When Ba3LaRh2O9 [#164] is calculated with hybrid DFT (HSE06), the calculated minimum direct energy gap is 0.72 eV.